Within r²SCAN with HSE06 band edges, Ca on Ag's site in CaAgScS3 (space group P21/m) (in the growth that favours it most) is found to have a formation energy in the +1 charge state with the Fermi level at the valence band maximum of 1.42 eV and a formation energy in the 0 charge state with the Fermi level at the valence band maximum of 2.96 eV.

Within r²SCAN+rVV10 with HSE06 band edges, a vacancy on the silicon sublattice in Ag2 Cd1 Se4 Si1 (space group I-42m, No. 121) (at the defect's most favorable μ limit) is found to have a formation energy in the +2 charge state with the Fermi level at the valence band maximum of 1.49 eV, a formation energy in the +1 charge state with the Fermi level at the valence band maximum of 1.93 eV and a formation energy in the -3 charge state with the Fermi level at the valence band maximum of 5.55 eV.

A lithium atom occupying a magnesium lattice site in Mg1 N2 Zr1 (space group R-3m, No. 166) (at the defect's most favorable μ limit) was studied in r²SCAN with HSE06 band edges, where its formation energy in the 0 charge state with the Fermi level at the valence band maximum equals 2.21 eV and its formation energy in the -1 charge state with the Fermi level at the valence band maximum equals 2.22 eV.

A lithium atom occupying a strontium lattice site in scheelite-type SrMoO4 (at the defect's most favorable μ limit) was studied in r²SCAN with HSE06 band edges, where its formation energy in the +1 charge state with the Fermi level at the valence band maximum equals 1.60 eV, its formation energy in the 0 charge state with the Fermi level at the valence band maximum equals 2.46 eV and its formation energy in the -1 charge state with the Fermi level at the valence band maximum equals 3.55 eV.

The hydrogen interstitial in Bi1 Se3 Y1 (space group P21/m, No. 11) (at the defect's most favorable μ limit) was studied in r²SCAN+rVV10 with HSE06 band edges, where its formation energy in the +1 charge state with the Fermi level at the valence band maximum equals 0.49 eV and its formation energy in the -1 charge state with the Fermi level at the valence band maximum equals 2.99 eV.

O vacancy in BaSb2O6 (space group P-31m) (in the growth that favours it most) was studied in r²SCAN with HSE06 band edges, where its formation energy in the +2 charge state with the Fermi level at the valence band maximum equals -3.64 eV, its formation energy in the +1 charge state with the Fermi level at the valence band maximum equals -1.08 eV, its formation energy in the 0 charge state with the Fermi level at the valence band maximum equals 1.58 eV, its formation energy in the -1 charge state with the Fermi level at the valence band maximum equals 6.03 eV and its formation energy in the -2 charge state with the Fermi level at the valence band maximum equals 10.72 eV.

Within r²SCAN with HSE06 band edges, Sn on In's site in ZnInAlO4 (space group Cmcm) (in the growth that favours it most) is found to have a formation energy in the +1 charge state with the Fermi level at the valence band maximum of -2.53 eV and a formation energy in the 0 charge state with the Fermi level at the valence band maximum of 0.77 eV.

Within r²SCAN with HSE06 band edges, a vacancy on the sodium sublattice in F2 Na1 O2 V1 (space group P21, No. 4) (at the defect's most favorable μ limit) is found to have a formation energy in the 0 charge state with the Fermi level at the valence band maximum of 2.30 eV and a formation energy in the -1 charge state with the Fermi level at the valence band maximum of 3.46 eV.

A chlorine atom occupying a fluorine lattice site in Al1 F3 (space group Cmcm, No. 63) (Wyck. 16h, x/a = 0.18, y/b = 0.11, z/c = 0.53, allowed chemical potentials that minimize the defect's E_f) was studied in r²SCAN with HSE06 band edges, where its formation energy in the +2 charge state with the Fermi level at the valence band maximum equals -2.75 eV, its formation energy in the +1 charge state with the Fermi level at the valence band maximum equals -1.50 eV and its formation energy in the 0 charge state with the Fermi level at the valence band maximum equals 0.86 eV.

The cobalt self-interstitial in Co1 Nb1 O4 (space group C2/m, No. 12) (chemical potentials set by the host's decomposition products) was studied in r²SCAN with HSE06 band edges (remark: further charges may be stable), where its formation energy in the +2 charge state with the Fermi level at the valence band maximum equals -1.52 eV.

Within r²SCAN with HSE06 band edges, a vacancy on the oxygen sublattice in O12 P4 Rb1 Tm1 (space group P21/c, No. 14) (Wyckoff position 4e (0.16, 0.71, 0.1), at the chemical potential limit most favorable to the defect) is found to have a formation energy in the +2 charge state with the Fermi level at the valence band maximum of -2.58 eV, a formation energy in the +1 charge state with the Fermi level at the valence band maximum of -0.86 eV, a formation energy in the 0 charge state with the Fermi level at the valence band maximum of 1.21 eV, a formation energy in the -1 charge state with the Fermi level at the valence band maximum of 7.56 eV and a formation energy in the -2 charge state with the Fermi level at the valence band maximum of 14.20 eV.

A fluorine atom occupying an oxygen lattice site in rhombohedral BiAlO3 (at the defect's most favorable μ limit) was studied in r²SCAN with HSE06 band edges (remark: further charges may be stable), where its formation energy in the +1 charge state with the Fermi level at the valence band maximum equals -1.98 eV, its formation energy in the 0 charge state with the Fermi level at the valence band maximum equals 2.03 eV and its formation energy in the -1 charge state with the Fermi level at the valence band maximum equals 6.71 eV.

Within r²SCAN with HSE06 band edges, an iron atom occupying a magnesium lattice site in Mg1 O3 Se1 (space group Pnma, No. 62) (at the defect's most favorable μ limit) is found to have a formation energy in the -3 charge state with the Fermi level at the valence band maximum of 14.79 eV and a formation energy in the -4 charge state with the Fermi level at the valence band maximum of 18.49 eV.

Within r²SCAN with HSE06 band edges, a europium atom occupying a zinc lattice site in Mg2 P2 Zn1 (space group P3m1, No. 156) (at the defect's most favorable μ limit) is found to have a formation energy in the +2 charge state with the Fermi level at the valence band maximum of 2.43 eV, a formation energy in the +1 charge state with the Fermi level at the valence band maximum of 1.73 eV, a formation energy in the 0 charge state with the Fermi level at the valence band maximum of 2.24 eV and a formation energy in the -1 charge state with the Fermi level at the valence band maximum of 3.89 eV.

V on Sn's site in SrSnV2O8 (space group C2/c) (in the growth that favours it most) was studied in r²SCAN with HSE06 band edges, where its formation energy in the +1 charge state with the Fermi level at the valence band maximum equals -2.02 eV, its formation energy in the 0 charge state with the Fermi level at the valence band maximum equals 0.29 eV, its formation energy in the -1 charge state with the Fermi level at the valence band maximum equals 3.65 eV and its formation energy in the -2 charge state with the Fermi level at the valence band maximum equals 8.17 eV.

A vacancy on the oxygen sublattice in K2 O5 Si2 (space group Cc, No. 9) (Wyckoff site 4a, (x, y, z) = (0.4, 0.08, 0.22), atomic chemical potentials minimizing the defect formation energy) was studied in r²SCAN with HSE06 band edges (remark: further charges may be stable), where its formation energy in the +2 charge state with the Fermi level at the valence band maximum equals -5.22 eV, its formation energy in the +1 charge state with the Fermi level at the valence band maximum equals -1.88 eV and its formation energy in the 0 charge state with the Fermi level at the valence band maximum equals 0.75 eV.

Within r²SCAN with HSE06 band edges, a chlorine atom occupying an oxygen lattice site in alpha-SrAl2O4 (Wyckoff site 2a, (x, y, z) = (0.34, 0.5, 0.33), atomic chemical potentials minimizing the defect formation energy) is found to have a formation energy in the +1 charge state with the Fermi level at the valence band maximum of -1.80 eV, a formation energy in the 0 charge state with the Fermi level at the valence band maximum of 3.85 eV and a formation energy in the -1 charge state with the Fermi level at the valence band maximum of 8.32 eV.

P on S's site in 2H-MoS2 (space group P63/mmc) (in the growth that favours it most) was studied in r²SCAN+rVV10 with HSE06 band edges (remark: The perfect crystal gains by a distortion that a defect or a carrier set off in another calculation, so it is probably unstable at 0 K, and these numbers are for the undistorted form), where its formation energy in the 0 charge state with the Fermi level at the valence band maximum equals 1.31 eV and its formation energy in the -1 charge state with the Fermi level at the valence band maximum equals 1.40 eV.

A carbon atom occupying an oxygen lattice site in O10 Sc2 Se3 (space group P21/c, No. 14) (Wyckoff 4e, x = 0.27, y = 0.72, z = 0.88, equilibrated with the competing phases the compound would decompose into) was studied in r²SCAN with HSE06 band edges, where its formation energy in the -1 charge state with the Fermi level at the valence band maximum equals 7.21 eV and its formation energy in the -2 charge state with the Fermi level at the valence band maximum equals 11.09 eV.

Within r²SCAN+rVV10 with HSE06 band edges, the selenium self-interstitial in Janus SnSeS (at the defect's most favorable μ limit) (remark: further charges may be stable) is found to have a formation energy in the +3 charge state with the Fermi level at the valence band maximum of -0.77 eV and a formation energy in the +2 charge state with the Fermi level at the valence band maximum of -0.20 eV.

Within r²SCAN with HSE06 band edges, a chlorine atom occupying an oxygen lattice site in alpha-PbO2-type GeO2 (at the defect's most favorable μ limit) (remark: further charges may be stable) is found to have a formation energy in the 0 charge state with the Fermi level at the valence band maximum of 4.81 eV.

A niobium atom occupying a titanium lattice site in Cu1 P1 Se5 Ti1 (space group P-1, No. 2) (most favourable growth environment for this defect, position 2i, (x, y, z) = (0.23, 0.5, 0.5)) was studied in r²SCAN+rVV10 with HSE06 band edges, where its formation energy in the +1 charge state with the Fermi level at the valence band maximum equals 0.05 eV and its formation energy in the 0 charge state with the Fermi level at the valence band maximum equals 0.19 eV.

A vacancy on the scandium sublattice in O6 Sc3 Y1 (space group Ia-3, No. 206) (at the defect's most favorable μ limit) was studied in r²SCAN with HSE06 band edges, where its formation energy in the +3 charge state with the Fermi level at the valence band maximum equals 3.52 eV, its formation energy in the +2 charge state with the Fermi level at the valence band maximum equals 3.67 eV, its formation energy in the +1 charge state with the Fermi level at the valence band maximum equals 4.54 eV, its formation energy in the 0 charge state with the Fermi level at the valence band maximum equals 5.40 eV, its formation energy in the -2 charge state with the Fermi level at the valence band maximum equals 8.37 eV and its formation energy in the -3 charge state with the Fermi level at the valence band maximum equals 10.13 eV.

A vacancy on the oxygen sublattice in C8H7KO2S (space group P21/c, No. 14) (Wyckoff 4e, x = 0.1, y = 0.06, z = 0.66, equilibrated with the competing phases the compound would decompose into) was studied in r²SCAN+rVV10 with HSE06 band edges, where its formation energy in the +2 charge state with the Fermi level at the valence band maximum equals 0.24 eV, its formation energy in the +1 charge state with the Fermi level at the valence band maximum equals 0.56 eV, its formation energy in the 0 charge state with the Fermi level at the valence band maximum equals 2.26 eV and its formation energy in the -1 charge state with the Fermi level at the valence band maximum equals 5.66 eV.

Sn on Ge's site in alpha-GeTe (space group R3m) (in the growth that favours it most) was studied in r²SCAN+rVV10 with HSE06 band edges, where its formation energy in the 0 charge state with the Fermi level at the valence band maximum equals 0.22 eV, its formation energy in the -1 charge state with the Fermi level at the valence band maximum equals 1.25 eV and its formation energy in the -2 charge state with the Fermi level at the valence band maximum equals 2.09 eV.

Within r²SCAN with HSE06 band edges, interstitial H in Ag2CuAsO4 (space group P1) (in the growth that favours it most) is found to have a formation energy in the +1 charge state with the Fermi level at the valence band maximum of 0.27 eV, a formation energy in the 0 charge state with the Fermi level at the valence band maximum of 1.25 eV and a formation energy in the -1 charge state with the Fermi level at the valence band maximum of 2.96 eV.

Li on Zn's site in inverse spinel Zn2SnO4 (space group Imma) (site 4c at 0.25 0.25 0.25, in the growth that favours it most) was studied in r²SCAN with HSE06 band edges (remark: further charges may be stable), where its formation energy in the +1 charge state with the Fermi level at the valence band maximum equals 2.50 eV, its formation energy in the 0 charge state with the Fermi level at the valence band maximum equals 1.55 eV and its formation energy in the -1 charge state with the Fermi level at the valence band maximum equals 2.31 eV.

Within r²SCAN with HSE06 band edges, interstitial O in Al4SiO8 (space group C2/m) (in the growth that favours it most) is found to have a formation energy in the +2 charge state with the Fermi level at the valence band maximum of 3.26 eV, a formation energy in the +1 charge state with the Fermi level at the valence band maximum of 2.30 eV, a formation energy in the 0 charge state with the Fermi level at the valence band maximum of 3.43 eV, a formation energy in the -1 charge state with the Fermi level at the valence band maximum of 6.05 eV and a formation energy in the -2 charge state with the Fermi level at the valence band maximum of 8.34 eV.

Within r²SCAN+rVV10 with HSE06 band edges, selenium on the tellurium site in ordered GeTe0.5Se0.5 (space group Pm, No. 6) (at the defect's most favorable μ limit) is found to have a formation energy in the 0 charge state with the Fermi level at the valence band maximum of 0.04 eV.

Within r²SCAN with HSE06 band edges, a nitrogen atom occupying an oxygen lattice site in Al10 O16 Zn1 (space group R3m, No. 160) (9b lattice site, (x, y, z) = (0.15, 0.85, 0.27), growth limit where this defect forms most easily) (remark: further charges may be stable) is found to have a formation energy in the 0 charge state with the Fermi level at the valence band maximum of 2.70 eV and a formation energy in the -1 charge state with the Fermi level at the valence band maximum of 4.74 eV.

A phosphorus atom occupying a sulfur lattice site in beta-GaS (space group P63/mmc, No. 194) (at the defect's most favorable μ limit) was studied in r²SCAN+rVV10 with HSE06 band edges, where its formation energy in the 0 charge state with the Fermi level at the valence band maximum equals 1.51 eV and its formation energy in the -1 charge state with the Fermi level at the valence band maximum equals 2.07 eV.

Within r²SCAN with HSE06 band edges, sulfur on the tellurium site in Cu2 S3 Si1 Te1 Zn1 (space group Cm, No. 8) (at the defect's most favorable μ limit) (remark: Its formation energy is below zero at every Fermi level, so either the crystal takes up this defect in bulk, or a competing phase that would limit it isn't listed) is found to have a formation energy in the 0 charge state with the Fermi level at the valence band maximum of -0.14 eV.